{"compound": "hexagonal Mg3Sc", "space_group": "P6_3/mmc", "method": "vdW-DF-cx", "cell volume V [Å³]": 181.2, "number of atoms in the cell": 8, "volume per atom [Å³]": 22.65}
{"compound": "BeGaPSe", "space_group": "Pmn21", "method": "HSE", "cell volume V [Å³]": 301.1, "number of atoms in the cell": 16}
{"compound": "orthorhombic Ni2AgCu5", "space_group": "Pmm2", "method": "EAM (force field)", "cell volume V (8 atoms) [Å³]": 100.3, "volume per atom [Å³]": 12.53}
{"compound": "hexagonal ZrPt3Si2", "space_group": "P6/mmm", "method": "GGA-PBEsol", "cell volume V [Å³]": 95.70, "number of formula units Z": 1, "volume per atom [Å³]": 15.95}